Calculated properties

Ge3 Hf3 Mg2 (space group P6_3/mcm, no. 193) / r2SCAN meta-GGA / unit cell volume (16 atoms) 297.6 Å³ / volume per atom 18.60 Å³
N1 O1 V16 (space group Cmmm, no. 65) / r2SCAN meta-GGA / volume of the conventional unit cell (Z = 2) 445.8 Å³
Cd1 O6 Te1 Ti1 (space group P312, no. 149) / r2SCAN+D3(BJ) / volume of the unit cell 109.6 Å³ / number of atoms in the cell 9
Ba1 Cl1 O6 Rh1 (space group P312, no. 149) / MACE-MPA-0 (machine-learned potential) / volume of the unit cell (Z = 1) 135.1 Å³
Al1 As3 In4 N2 (space group Cm, no. 8) / GGA-PBEsol / unit cell volume (20 atoms) 430.3 Å³ / volume per atom 21.52 Å³
In1 S6 Y3 (space group Pnnm, no. 58) / HSE06 hybrid DFT / volume of the conventional unit cell (40 atoms) 848.4 Å³ / volume per atom 21.21 Å³
Co1 Cu1 Zr4 (space group P4/mcc, no. 124) / r2SCAN meta-GGA / cell volume V 224.5 Å³ / number of atoms in the cell 12
CsK4BaMg8Ga8(NO)F48·2H2O (space group P1) / r2SCAN meta-GGA / volume of the conventional unit cell (Z = 1) 1076 Å³ / volume per atom 13.80 Å³
Cu1 Sn1 (space group P6/mmm, no. 191) / RPBE / volume of the unit cell 123.5 Å³ / number of atoms in the cell 6
Ba8 Cd1 Mg1 Mo2 O24 Ru2 Sc2 (space group Pmm2, no. 25) / r2SCAN+U+rVV10 / unit cell volume 542.8 Å³ / number of formula units Z 1
Ag3 Au3 Ga1 In2 Y3 (space group Imm2, no. 44) / HSE06 hybrid DFT / volume of the unit cell (24 atoms) 494.2 Å³
Cu2 In2 S1 Se3 (space group C2, no. 5) / DFT-LDA / cell volume V 361.1 Å³ / number of formula units Z 2